DFT results

According to r2SCAN+rVV10 shifted to the HSE06 gap, monoclinic UInBr₆ (space group C2/m) has a calculated optical absorption onset relative to Eg of 0.02 eV, a photon energy at which the direct absorption coefficient reaches 10 μm⁻¹ of 1.68 eV, an absorption coefficient at 589 nm from direct transitions of 20 per μm and a theoretical maximum power conversion efficiency of a 0.5 μm thick solar cell from direct absorption of 31.2 %.

At the r2SCAN+U level, rhombohedral HfNi₂GeO₆ (space group R3) shows a total magnetic moment per atom of 0.00 μ_B/atom.

According to r2SCAN+rVV10, the dilute limit of Sn doping in rhombohedral PtTe (space group R3̄m) (remark: it replaces Te) has a solution energy E_sol at solute saturation of 0.98 eV and a solute misfit volume of 0.0 Å³ per solute atom.

At the GGA-PBEsol level, rhombohedral ordered Ge₀.₂Si₀.₈C (space group R3m) (remark: doubtful) shows a phonon thermal conductivity along the c-axis at 300 K of 108.0 W m-1 K-1.

At the r²SCAN level, GaBF4 (space group I-42m) shows a m*_DOS (electrons) of 2.3 m_0, an electron effective density of states (Nc) at 300 K of 8.9e+19 cm^-3, a splitting between the lowest and second-lowest conduction bands of 1.20 eV, a hole mass of 3.2 m_0, a m*_DOS,h of 7.1 m_0 and a hole effective density of states (Nv) at 300 K of 4.8e+20 cm^-3.

At the r²SCAN level, monoclinic CuNiCa (space group Cm) shows a Ni 3d electron count per atom (filled states) of 9.1, a nickel 3d band centre (filled states only, Fermi level at zero) of -1.45 eV, a Cu 3d electron count per atom (filled states) of 9.8 and a copper 3d band centre (filled states only, Fermi level at zero) of -3.18 eV.

According to r2SCAN with HSE06 band edges, an aluminum interstitial in monoclinic ordered In₀.₂₅Al₀.₇₅N (space group Cm) (host decomposition products as atomic reservoirs) (remark: further charges may be stable) has a formation energy with the Fermi level at midgap of 5.64 eV.

According to MACE-MPA-0 (machine-learned potential), tetragonal CuSc₂Mg (space group P4/mmm) has a lowest zone-centre optic mode frequency (negative when imaginary) of 119.1 cm^-1.

At the r2SCAN+D4 level, CdGe2I2Br4 (space group P-3m1) shows a total magnetic moment per atom of 0.00 μ_B/atom.

At the GGA-PBEsol level, Ti2RuZn (space group P4/mmm) (+2% uniaxial strain along [001]) shows an average DOS within approximately ±0.2 eV of the Fermi level of 0.453 states/eV per atom, a ⟨vF⟩ of 3.183 10⁵ m/s, a strain energy of 2.142 meV per atom and a uniaxial stress (+ tensile, − compressive) of 2.256 GPa.

At the r²SCAN level, Y2ScZn3 (space group P-3m1) shows a free-carrier plasma energy without interband screening of 4.07 eV, an energy of the lowest-lying plasmon of 13.07 eV, a solar energy absorption of an opaque layer of 49 %, a luminous transmittance T_lum for a 10 nm thin film of 27 %, a hyperbolic bandwidth of 0.00 eV and a mean imaginary part of the interband dielectric function from 800 to 2500 nm of 13.

At the r2SCAN+SOC level, orthorhombic CeAsO₄F (space group Pnma) shows a S (undoped, 900 K) of 959 μV K⁻¹.

At the r²SCAN level, cubic MnCsBr₃ (space group Pm3̄m) (same cell size and shape as CsMnCl₃) shows a total magnetic moment per atom of 0.00 μ_B/atom.

At the r²SCAN level, K2Cu2TeO6 (space group C2/m) shows a total magnetic moment per atom of 0.00 μ_B/atom.

According to r2SCAN+rVV10, a-Hf₀.₅₄Si₀.₃₉Al₀.₀₇O₀.₇₈₆N₀.₇₈₆ (remark: a learned potential made the glass) has an average Born effective charge of Al of 3.02 e, an average Born effective charge of Hf of 4.73 e, an average Born effective charge of N of -2.82 e, an average Born effective charge of O of -2.39 e and an average Born effective charge of Si of 3.39 e.

At the strained cells' stresses (r2SCAN) level, rhombohedral Ta₂Au₃Cu₃Se₈ (space group R3m) (temperature: 600, bands: hse06, carriers: holes, doping: 19) shows a P-wave modulus M as provided to AMSET of 59 GPa.

According to vdW-DF3-opt2, trigonal Cr₃Ta₂C₂N₃ (space group P3m1) (same cell size and shape as Ta₂Mo₃C₂N₃) has a calculated Eg of 0.00 eV.

At the HSE level, monoclinic Hg₂Ba₃P₄ (space group C2/m) shows a calculated Eg of 0.00 eV.

At the r²SCAN level, the 193Ir Mössbauer effect in tetragonal Ir₄RhTi₅ (space group P4/mmm) shows a ⟨δ⟩ relative to Ir metal of 1.33 mm/s.

At the PBEsol+D3(BJ) level, tetragonal Sr₄PBiS (space group I4mm) shows an effective mass of electrons of 0.07 m_0.

According to r2SCAN with HSE06 band edges, Lu3Si5 on Si(001), with segregated Au (remark: this method failed its lab check) has an Ec − EF at the interface of 0.02 eV and an EF − Ev at the interface of 1.10 eV.

At the r2SCAN+rVV10 level, orthorhombic USr₃S₇ (space group Imm2) shows a local magnetic moment on U of 1.88 μB.

At the WC level, monoclinic Au₆MnHf (space group C2/m) (ε_[010] = +3.6%, uniaxial) shows a total magnetic moment per atom of 0.53 μ_B/atom.

According to HISS, tetragonal AuNi₂Mn₂ (space group P4/mbm) (same cell size and shape as Ti₂Ni₂Au) has a calculated Eg of 0.00 eV.